HfPt3Ag2 in P4mm was studied in r2SCAN, where its net moment per formula unit equals 0.00 μB.
Within r2SCAN, RhNiPt3 in Cm (remark: another spin order may be lower) is found to have a net moment per formula unit of 2.89 μB.
Within r2SCAN, UNiOs in Imma is found to have a net moment per formula unit of 1.4 μB.
Pt2MnGa in Fm-3m was studied in PBE (remark: another spin order may be lower), where its net moment per formula unit equals 4.16 μB.
CoNi4Al5 in P3m1 was studied in HSE06 (remark: another spin order may be lower), where its net moment per formula unit equals 2.69 μB.
Within vdW-DF-cx, TlAuO2 in Cmcm is found to have a net moment per formula unit of 0.00 μB.
Within HSE06, RuNiSi in P4/nmm (remark: another spin order may be lower) is found to have a net moment per formula unit of 1.79 μB.
Within PBEsol, Sc4ZnS2 in Cmcm is found to have a net moment per formula unit of 0.00 μB.
Within r2SCAN+rVV10, CuSn2Bi3 in P4bm is found to have a net moment per formula unit of 0.00 μB.
Within r2SCAN, Mn2CoNi9 in P4/mmm is found to have a net moment per formula unit of 15.45 μB.
TlCdBO3 in P213 was studied in HSE06, where its net moment per formula unit equals 0.00 μB.
Li2SrTa2O7 in I4/mmm was studied in r2SCAN, where its net moment per formula unit equals 0.00 μB.